HSE run on Ba4Ta2O9 in P-62m finished: total spin moment per formula unit = 0.00 μB
r²SCAN run on Mn3Sn3SiO8 in Cmc21 (remark: another spin order may be lower) finished: magnetic moment = 5.00 μB per formula unit